Calculations on In$_{2}$ZnPd$_{3}$Zr$_{3}$ in Amm2 with DFT-r2SCAN yield a field gradient Vzz (Zn) of -1.03 ×10²¹ V/m², a field gradient's asymmetry (Zn) of 0.98, a quadrupole coupling size (Zn) of 3.04 MHz, a highest NQR line (Zn) of 0.806 MHz, a field gradient Vzz (In) of 6.82 ×10²¹ V/m² and a field gradient's asymmetry (In) of 0.73.